Computed values

PET-OMAD-S (machine-learned potential) run on ZnIn2Se4 (zinc indium selenide) (I-4, #82) finished: unit cell volume (14 atoms) = 370.3 Å³, volume per atom = 26.45 Å³
DFT-PBEsol run on CaRuNiSi2 (I-4m2, #119) finished: unit cell volume (Z = 2) = 156.3 Å³
r²SCAN+rVV10 run on Rh3IrIn4 (Im-3m) finished: unit cell volume = 261.9 Å³, number of atoms in the cell = 16
PET-OMat-S (machine-learned potential) run on AgPdAl2 (Fm-3m, #225) finished: unit cell volume (16 atoms) = 245.7 Å³, volume per atom = 15.36 Å³